Computed values

## MgCu2-type ZrV2
PBE0 results
remark: in its own antiferromagnetic order
total magnetic moment per formula unit: 0.00 μB

## Ag3Zn2F8 (space group C2/m)
DFT (r2SCAN) results
total magnetic moment per formula unit: 1.00 μB

## CoNiP (space group F-43m)
DFT (r2SCAN) results
total magnetic moment per formula unit: 0.00 μB

## CsK4Pd3F12 (space group Im-3)
DFT (r2SCAN) results
total magnetic moment per formula unit: 1.0 μB